Calculated properties

hexagonal Sb2Te in P-3m1 | r²SCAN+rVV10 | Cv (T = 50 K): 42.9 J/(mol K) | Cv (T = 100 K): 63.3 J/(mol K) | Cv (T = 200 K): 71.7 J/(mol K) | Cv (T = 298 K): 73.2 J/(mol K) | Cv (T = 600 K): 74.4 J/(mol K) | Cv (T = 1000 K): 74.7 J/(mol K)
Rb3BS3 in P21/c | r²SCAN+rVV10 | Cv (T = 50 K): 74.9 J/(mol K) | Cv (T = 100 K): 113.4 J/(mol K) | Cv (T = 200 K): 140.7 J/(mol K) | Cv (T = 298 K): 153.3 J/(mol K) | Cv (T = 600 K): 167.3 J/(mol K) | Cv (T = 1000 K): 172.2 J/(mol K)
AgCrSnS4 in Imma | r2SCAN | Cv (T = 50 K): 39.2 J/(mol K) | Cv (T = 100 K): 88.2 J/(mol K) | Cv (T = 200 K): 140.7 J/(mol K) | Cv (T = 298 K): 157.5 J/(mol K) | Cv (T = 600 K): 170.1 J/(mol K) | Cv (T = 1000 K): 172.9 J/(mol K)
ZnTaNbO6 in P21212 | r2SCAN | Cv (T = 50 K): 23.4 J/(mol K) | Cv (T = 100 K): 69.3 J/(mol K) | Cv (T = 200 K): 134.1 J/(mol K) | Cv (T = 298 K): 169.2 J/(mol K) | Cv (T = 600 K): 207.0 J/(mol K) | Cv (T = 1000 K): 217.8 J/(mol K)
Ca3Cr2O7 in Cmc21 | r²SCAN+U | Cv (T = 50 K): 25 J/(mol K) | Cv (T = 100 K): 89 J/(mol K) | Cv (T = 200 K): 185 J/(mol K) | Cv (T = 298 K): 233 J/(mol K) | Cv (T = 600 K): 280 J/(mol K) | Cv (T = 1000 K): 292 J/(mol K)
LaAsO4 in I41/a | r2SCAN | Cv (T = 50 K): 19.2 J/(mol K) | Cv (T = 100 K): 51.6 J/(mol K) | Cv (T = 200 K): 90.6 J/(mol K) | Cv (T = 298 K): 112.2 J/(mol K) | Cv (T = 600 K): 136.8 J/(mol K) | Cv (T = 1000 K): 144.6 J/(mol K)
LiHF2 in R-3m | r2SCAN | Cv (T = 50 K): 8.0 J/(mol K) | Cv (T = 100 K): 28.4 J/(mol K) | Cv (T = 200 K): 52.4 J/(mol K) | Cv (T = 298 K): 64.0 J/(mol K) | Cv (T = 600 K): 82.4 J/(mol K) | Cv (T = 1000 K): 92.0 J/(mol K); vs measured: heat capacity 16.77 cal/(mol K) (298 K)
hexagonal Eu(OH)3 | r2SCAN (remark: Force constants that were fitted to randomly displaced supercells do give a clearly imaginary mode, which these waves may have missed) | Cv (T = 50 K): 16.1 J/(mol K) | Cv (T = 100 K): 45.5 J/(mol K) | Cv (T = 200 K): 89.6 J/(mol K) | Cv (T = 298 K): 112.7 J/(mol K) | Cv (T = 600 K): 137.9 J/(mol K) | Cv (T = 1000 K): 148.4 J/(mol K)